When C2H6N4O4PRb (Fdd2) is calculated with r²SCAN and r²SCAN+rVV10, the electronic part of the relative permittivity (εel) is 2.55, the ε_ionic is 2.31, the refractive index is 1.60, the optical birefringence is 0.119, the R (below Eg) is 0.053 and the electronic dipole polarizability is 14.9 Å³ per formula unit.